Fe₂Co₅SiB₂ (space group P4/mbm) by r2SCAN -> electrons per atom (filled shells, Fe 3d) 6.5, band centre from the Fermi level (filled shells, Fe 3d) -3.73 eV, electrons per atom (filled shells, Co 3d) 7.9, band centre from the Fermi level (filled shells, Co 3d) -2.56 eV, electrons per atom (filled shells, Si 3p) 3.1, band centre from the Fermi level (filled shells, Si 3p) -4.94 eV
Th₈Co₃IrSe₄ (space group R3̄m), neutral thorium vacancy, site 18h at 0.16 0.84 0.1, Th-rich by r2SCAN+rVV10 -> formation energy 3.1 eV
FeCo3 (space group Immm) by r2SCAN -> states at the Fermi level per eV per atom of its element (Fe 3d) 0.45, states at the Fermi level per eV per atom of its element (Co 3d) 0.66
MgHgCd₂S₄ (space group I4̄2m) by r2SCAN -> r2SCAN gap without the coupling 1.65 eV
K₃HoAc₂Se₆ (space group C2/m) by r2SCAN+rVV10 (remark: 4f levels left out) -> energy above hull 17 meV/atom, density 5.23 g/cm³, formation energy with spin-orbit coupling -2.053 eV/atom
PuNH (space group F4̄3m) by r2SCAN -> site moments (Pu) 3.67 μB
Al₁₇O₂₁N₃ (space group P1), iron dopant on an aluminum site, site 1a at 0.0 1.0 0.51 by r2SCAN with HSE06 band edges -> transition level below conduction band (+1/0) 5.37 eV, transition level above valence band (0/-1) 2.68 eV, transition level below conduction band (0/-1) 3.19 eV, transition level above valence band (-1/-2) 5.56 eV
HoCu₄In (space group F4̄3m) by r2SCAN -> field gradient Vzz (Ho) 0.00 ×10²¹ V/m², field gradient Vzz (Cu) -5.60 ×10²¹ V/m², field gradient's asymmetry (Cu) 0.00, quadrupole coupling size (Cu) 29.8 MHz, highest NQR line (Cu) 14.9 MHz, field gradient Vzz (In) 0.00 ×10²¹ V/m²
YAu₂Al₃ (space group P6/mmm) by r2SCAN -> density of states within about 0.4 eV of the Fermi level 0.263 states/eV per atom
L12 Pt₃Al by optB86b-vdW -> lowest optical phonon at the zone centre (negative if imaginary) 97.04 cm⁻¹
Zr5BSb3 (space group P63/mcm) by r2SCAN -> permittivity at 633 nm (ε1) 1.8, permittivity at 633 nm (ε2) 21
CrTiO₄ (space group C2/m) by r2SCAN+U -> formation energy -2.6 eV per atom
Au(100) deposited on Y₆WO₁₂(112̄0), coincidence cell 2 by r2SCAN+rVV10 -> shortest distance across 2.16 Å, interface dipole 1.94 eV
NdFe₂Si₂ (space group I4/mmm) by r2SCAN -> formation energy -0.5 eV per atom
BaSr₃Pd (space group Cmmm) by r2SCAN+rVV10 -> volume 47 Å³ per atom
C₂₂H₁₆CoN₁₄S₂ (space group P1̄) by r2SCAN+rVV10 -> volume 10 Å³ per atom